With r2SCAN, we obtain for A15 Mo3Sn (at a temperature of 600 K) (remark: metallic, and in good metals electrons carry most of the heat; by r2SCAN, their part is 41 W/(m K) at 300 K; the lattice part leaves out scattering by electrons, so may be too high) a lattice heat conductivity of 11 W/(m K), a lattice thermal conductivity κ_pure of isotopically pure material of 12 W/(m K), a lattice contribution to the thermal conductivity with 100 nm grains of 8.1 W/(m K), a phononic thermal diffusivity of 4.3 mm²/s, a CV/V of 2.47 MJ/(m³ K) and a heat-capacity-weighted phonon–phonon linewidth in per cent of frequency of 0.62.
With r²SCAN+rVV10, we obtain for Ba3Sn2S7 (P2_1/c, #14) (at a temperature of 300 K) a phononic part of the thermal conductivity for heat flow along the crystallographic a axis of 0.49 W/(m K), a κ_lat (b axis) of 0.47 W/(m K) and a lattice thermal conductivity κl in the c direction of 0.52 W/(m K).
With r2SCAN, we obtain for thiospinel MnCr2S4 (at a temperature of 300 K) a lattice heat conductivity of 18 W/(m K), a lattice thermal conductivity κ_pure of isotopically pure material of 18 W/(m K), a lattice contribution to the thermal conductivity with 100 nm grains of 8.1 W/(m K), a phononic thermal diffusivity of 9.2 mm²/s, a CV/V of 1.98 MJ/(m³ K) and a heat-capacity-weighted phonon–phonon linewidth in per cent of frequency of 0.57.
Calculations on Ba3Ga(BO3)3 (R-3, #148) (at a temperature of 600 K) with r2SCAN yield a lattice heat conductivity of 1.7 W/(m K), a lattice thermal conductivity κ_pure of isotopically pure material of 1.7 W/(m K), a lattice contribution to the thermal conductivity with 100 nm grains of 1.4 W/(m K), a phononic thermal diffusivity of 0.61 mm²/s, a CV/V of 2.74 MJ/(m³ K) and a heat-capacity-weighted phonon–phonon linewidth in per cent of frequency of 4.7.
With r²SCAN+rVV10, we obtain for RbMgP (P4/nmm) (at 300 K) a phononic part of the thermal conductivity for heat flow along the crystallographic a axis of 5.2 W/(m K), a κ_lat (b axis) of 5.2 W/(m K) and a lattice thermal conductivity κl in the c direction of 1.7 W/(m K).
Calculations on SrSnTe2 (R-3m) (at 300 K) with r²SCAN+rVV10 yield a lattice heat conductivity of 1.7 W/(m K), a lattice thermal conductivity κ_pure of isotopically pure material of 1.7 W/(m K), a lattice contribution to the thermal conductivity with 100 nm grains of 1.4 W/(m K), a phononic thermal diffusivity of 1.4 mm²/s, a CV/V of 1.17 MJ/(m³ K) and a heat-capacity-weighted phonon–phonon linewidth in per cent of frequency of 4.7.
With r2SCAN, we obtain for K2Hf3OF12 (R-3m) (at 600 K) a phononic part of the thermal conductivity for heat flow along the crystallographic a axis of 1.3 W/(m K), a κ_lat (b axis) of 1.3 W/(m K) and a lattice thermal conductivity κl in the c direction of 0.65 W/(m K).
With r2SCAN, we obtain for CaNb2O6 (C2/m, #12) (at a temperature of 600 K) a lattice heat conductivity of 3.6 W/(m K), a lattice thermal conductivity κ_pure of isotopically pure material of 3.6 W/(m K), a lattice contribution to the thermal conductivity with 100 nm grains of 3.0 W/(m K), a phononic thermal diffusivity of 1.3 mm²/s, a CV/V of 2.76 MJ/(m³ K) and a heat-capacity-weighted phonon–phonon linewidth in per cent of frequency of 4.7.
Calculations on La5GaSe8 (I-4, #82) (at a temperature of 300 K) with r²SCAN+rVV10 yield a phononic part of the thermal conductivity for heat flow along the crystallographic a axis of 0.72 W/(m K), a κ_lat (b axis) of 0.72 W/(m K) and a lattice thermal conductivity κl in the c direction of 0.82 W/(m K).
Calculations on Bi2MnS4 (Fd-3m, #227) (at a temperature of 300 K) with r²SCAN+rVV10 yield a lattice heat conductivity of 2.3 W/(m K), a lattice thermal conductivity κ_pure of isotopically pure material of 2.3 W/(m K), a lattice contribution to the thermal conductivity with 100 nm grains of 1.6 W/(m K), a phononic thermal diffusivity of 1.5 mm²/s, a CV/V of 1.54 MJ/(m³ K) and a heat-capacity-weighted phonon–phonon linewidth in per cent of frequency of 4.1.
Calculations on Zn3GaAlSe6 (R3, #146) (at a temperature of 600 K) with r2SCAN yield a phononic part of the thermal conductivity for heat flow along the crystallographic a axis of 2.9 W/(m K), a κ_lat (b axis) of 2.9 W/(m K) and a lattice thermal conductivity κl in the c direction of 3.3 W/(m K).
Calculations on BaYSi4N7 (P63mc) (at 600 K) with r2SCAN yield a lattice heat conductivity of 5.1 W/(m K), a lattice thermal conductivity κ_pure of isotopically pure material of 5.2 W/(m K), a lattice contribution to the thermal conductivity with 100 nm grains of 3.5 W/(m K), a phononic thermal diffusivity of 1.7 mm²/s, a CV/V of 2.97 MJ/(m³ K) and a heat-capacity-weighted phonon–phonon linewidth in per cent of frequency of 1.6.
With r2SCAN, we obtain for Bi4Ru2O11 (P-1) (at 300 K) a phononic part of the thermal conductivity for heat flow along the crystallographic a axis of 1.9 W/(m K), a κ_lat (b axis) of 2.2 W/(m K) and a lattice thermal conductivity κl in the c direction of 1.5 W/(m K).
Calculations on SrZnVF6 (P312, #149) (at a temperature of 300 K) with r²SCAN+U yield a lattice heat conductivity of 3.3 W/(m K), a lattice thermal conductivity κ_pure of isotopically pure material of 3.3 W/(m K), a lattice contribution to the thermal conductivity with 100 nm grains of 2.5 W/(m K), a phononic thermal diffusivity of 1.3 mm²/s, a CV/V of 2.49 MJ/(m³ K) and a heat-capacity-weighted phonon–phonon linewidth in per cent of frequency of 3.2.
With r2SCAN, we obtain for BaGe(BO3)2 (R-3, #148) (at a temperature of 300 K) a phononic part of the thermal conductivity for heat flow along the crystallographic a axis of 8.0 W/(m K), a κ_lat (b axis) of 8.0 W/(m K) and a lattice thermal conductivity κl in the c direction of 3.2 W/(m K).
With r²SCAN+rVV10, we obtain for Ba2Ge2Se5 (Pnma, #62) (at a temperature of 600 K) a lattice heat conductivity of 0.55 W/(m K), a lattice thermal conductivity κ_pure of isotopically pure material of 0.56 W/(m K), a lattice contribution to the thermal conductivity with 100 nm grains of 0.49 W/(m K), a phononic thermal diffusivity of 0.40 mm²/s, a CV/V of 1.39 MJ/(m³ K) and a heat-capacity-weighted phonon–phonon linewidth in per cent of frequency of 4.7.